DFT results

compound  space group  functional  result
pseudobrookite-type Ti₂FeO₅  -  r2SCAN+U  unit-cell volume 371.8 Å³; number of formula units Z 4
tetragonal CuIr₃Hf₄  I4/mmm  r²SCAN  unit cell volume 278.7 Å³; number of formula units Z 2
monoclinic Sc₆C₂PSe₃  C2/m  r²SCAN  conventional cell volume (Z = 2) 418.6 Å³
Mg3PAs  Pmm2  PET-OMat-S (machine-learned potential)  cell volume (Z = 1) 116.4 Å³
PtSiSb  P213  PBE  cell volume V 240.4 Å³; number of formula units Z 4
ABW-type AlCsSiO₄  -  HSE06  unit-cell volume (28 atoms) 464.0 Å³
tetragonal Ag₂Y₅Sb  I4/mcm  r2SCAN+rVV10  volume of the unit cell 849.0 Å³; number of formula units Z 4
SrLu2Se4  Fd-3m  PET-OMAD-S (machine-learned potential)  unit-cell volume 1695 Å³; number of formula units Z 8; volume per atom 30.27 Å³
triclinic Al₂CdZnBr₈  P1  HSE06+D3(BJ)  cell volume 354.6 Å³; number of formula units Z 1
Cd2ZnSeS2  Cmc21  PET-MAD-S 1.6 (machine-learned potential)  volume of the unit cell (Z = 4) 583.9 Å³
orthorhombic Ag₅SiO₄  Pnnm  r²SCAN  unit cell volume 566.8 Å³; number of atoms in the cell 40
orthorhombic RhMoTi₃  Cmcm  PET-MAD-S 1.6 (machine-learned potential)  unit cell volume 313.0 Å³; number of atoms in the cell 20